Simulation summary

formula & symmetry & method & result \\
\hline
tetragonal ZnSnP₂ & P4̄m2 & r2SCAN & unit cell volume (Z = 1) 90.21 Å³ \\
Ir2Pd3 & R-3m & r2SCAN & conventional cell volume (hexagonal axes) 218.7 Å³; number of atoms in the cell 15 \\
tetragonal Pt₄Ni & I4/m & PET-OMat-S (machine-learned potential) & unit cell volume 147.5 Å³; number of formula units Z 2 \\
Pb3SiGe4 & P-43m & LDA & unit cell volume (8 atoms) 227.2 Å³ \\